crystal & symmetry & method & net moment [μB per atom] \\
\hline
RbBa2P5O15 & Pc & r²SCAN+rVV10 & 0.0 \\